Compound, System, Functional, "Phonon-limited resistivity at 77 K from the Ziman formula (r2SCAN, including any spin-orbit correction) [μΩ·cm]"
Ti2SnC MAX phase, spin-orbit: if heavy, "the Boltzmann equation for a metal (r2SCAN, scaled by Ziman's formula, with PBEsol's spin-orbit correction)", 1.44